First-principles data

Sr7PdGa16Te16Se16 (space group C2)
functional: HSEsol
ΔEf: -0.95 eV per atom

GeHf3(211) (space group P4_2/n)
functional: r2SCAN+rVV10
surface energy γ: 2.30 J/m²

F6NiRh (space group R-3)
functional: r2SCAN+U
calculated Eg: 0.46 eV

Ca2La2Pd3 (space group R-3m)
functional: DFT-r2SCAN
Drude plasma frequency: 3.38 eV
RMS Fermi velocity: 4.01 ×10⁵ m/s
λ × ρ0: 18.3 ×10⁻¹⁶ Ω m²
minimum plasma frequency: 3.01 eV
largest principal plasma frequency: 3.55 eV
ρ0λ along the best axis: 17.5 ×10⁻¹⁶ Ω m²

AsBiCa3 (space group Pmmn), evaluated at temperature T = 300 K
functional: r2SCAN+rVV10
phonon thermal conductivity in the a direction inside one 100 nm grain: 0.85 W m⁻¹ K⁻¹
b-axis lattice thermal conductivity of a single 100 nm grain: 0.90 W m⁻¹ K⁻¹
grain-interior phonon thermal conductivity parallel to c at 100 nm grain size: 0.52 W m⁻¹ K⁻¹

Ga5Rh2Y (space group Immm)
functional: DFT-r2SCAN
PDOS(EF) of yttrium 4d orbitals per eV per atom of Y: 0.47
PDOS(EF) of rhodium 4d orbitals per eV per atom of Rh: 0.46
PDOS(EF) of gallium 4s orbitals per eV per atom of Ga: 0.033
PDOS(EF) of gallium 4p orbitals per eV per atom of Ga: 0.27

Bi5Ir5Ta4 (space group I-4), in the unit cell of Ta4Ir5Sb5
functional: DFT-PBEsol
calculated min. direct gap: 1.231 eV

alpha-B2CuO6Sr2
functional: DFT-r2SCAN
electron mass parallel to the b-axis: 4.5 m0
conduction-band effective mass along c: 9.4 m0

TlPbUBr6 (space group P-31c)
functional: r2SCAN+U
ΔEf: -1.37 eV per atom

Au5Cr3 (space group Cmmm)
functional: PET-OMat-S (machine-learned potential)
remark: not the ground state
average volume per atom: 17.2 Å3/atom

ordered Sr0.5Ca0.5TiGeO5 (space group P2_1), evaluated at temperature T = 300 K
functional: DFT-r2SCAN
100 × F_cubic/F_harmonic at classical thermal displacements: 15
% of heat-carrying phonon scattering from 4ph processes: 6
percentage contribution of tunneling to thermal conductivity: 24

Sr2Ti4O9F2 (space group C2/m), at 300 K
functional: DFT-r2SCAN
median free path of the heat carriers: 3.6 nm
median velocity of the phonons responsible for heat conduction: 2.9 km/s
median lifetime of heat-carrying phonons: 2.0 ps